crystal; symmetry; functional; remark; net magnetic moment [μB per formula unit]
tetragonal Pd6PtZn; P4/mmm; DFT-r2SCAN; -; 1.38
trigonal Al3C; P-3; DFT-r2SCAN; -; 0.00
ThCuBeSi2; I-4m2; r2SCAN+rVV10; -; 0.00
tetragonal Li2CaTa2O7; I4/mmm; DFT-r2SCAN; -; 0.00
trigonal SrCdAsH; P3m1; DFT-r2SCAN; -; 0.00
cubic Ni3BSb; Pm-3m; DFT-r2SCAN; -; 0.00
Sr2BiIrO6; R-3; DFT-r2SCAN; -; 0.00
orthorhombic RbKPt2O4; Amm2; DFT-r2SCAN; -; 0.00
monoclinic CdCoSeTe; Cm; DFT-PBEsol; -; 0.00
tetragonal Li31MnO8Cl16; P4mm; DFT-r2SCAN; -; 6.00
TiMnCoGa; F-43m; mBEEF; doubtful; 3.49
rhombohedral Ga3FeO6; R3; DFT-PBE; another spin order may be lower; 5.0